## ZnSiN2 [R3m]
r2SCAN+rVV10 results
remark: doubtful: it includes the strain energy of another functional's geometry
ΔH_f: -0.73 eV atom⁻¹